{"formula": "rhombohedral Cd2LaSbO6", "sg": "R3", "xc": "hybrid DFT (HSE06)", "calculated smallest direct gap [eV]": 3.43, "theoretical density [g/cm3]": 7.03}
{"formula": "α-Hg3S2Cl2", "xc": "hybrid DFT (HSE06)", "calculated smallest direct gap [eV]": 3.14, "expt.": "optical gap = 3.2 eV"}
{"formula": "cubic BiLi2K", "sg": "Fm-3m", "xc": "hybrid DFT (HSE06)", "calculated smallest direct gap [eV]": 1.22, "theoretical density [g/cm3]": 4.43, "energy relative to competing phases [meV/atom]": 68}
{"formula": "triclinic TiPdNaCl7", "sg": "P-1", "case": "treated as non-magnetic", "xc": "r²SCAN+U", "calculated smallest direct gap [eV]": 1.91}